Simulation summary

## FeSi8As7S8 (P1)
r²SCAN+rVV10 results
unit cell volume: 534.0 Å³
number of atoms in the cell: 24
volume per atom: 22.25 Å³

## WNbCsN4 (R-3m)
r²SCAN+rVV10 results
volume of the conventional unit cell (hexagonal axes, 42 atoms): 913.1 Å³

## Si2Ge2C (Cm)
PBE results
volume of the unit cell (Z = 4): 342.2 Å³

## Ni7V (P-6m2)
HSE06 results
volume of the unit cell: 84.82 Å³
number of atoms in the cell: 8

## HfTeSe4 (P2/m)
optB86b-vdW results
cell volume (6 atoms): 159.5 Å³
volume per atom: 26.58 Å³

## Mo3IrLiO8 (P63mc)
r²SCAN+U results
cell volume V: 281.6 Å³
number of formula units Z: 2

## CoWSi (Pnma)
r2SCAN results
cell volume V (Z = 4): 148.2 Å³
volume per atom: 12.35 Å³

## TlCuSc2Se4 (R3m)
r2SCAN results
volume of the conventional unit cell (hexagonal axes): 569.8 Å³
number of atoms in the cell: 24

## ScReSi (Pnma)
r2SCAN results
volume of the conventional unit cell: 191.3 Å³
number of formula units Z: 4

## ordered Cd0.75Zn0.25Te (I-42m)
rMS-RPBEl results
unit cell volume: 543.9 Å³
number of atoms in the cell: 16
volume per atom: 34.00 Å³

## Nb5VCoAg (Pmm2)
r2SCAN results
volume of the unit cell: 131.1 Å³
number of atoms in the cell: 8

## RuTiTaO6 (P42nm)
PET-OMat-S (machine-learned potential) results
unit cell volume (18 atoms): 202.2 Å³
volume per atom: 11.23 Å³

## Ba2Sb2HCl (Pm)
r²SCAN+rVV10 results
unit cell volume: 179.3 Å³
number of atoms in the cell: 6

## Au2SiSTe2 (I4mm)
PET-OMat-S (machine-learned potential) results
unit cell volume (12 atoms): 280.6 Å³
volume per atom: 23.39 Å³

## InSeBr (P63mc)
r²SCAN+D4 results
volume of the unit cell (6 atoms): 172.1 Å³

## HgZnSTe (R3m)
Stillinger-Weber (force field) results
unit cell volume (hexagonal axes): 319.4 Å³
number of formula units Z: 3
volume per atom: 26.61 Å³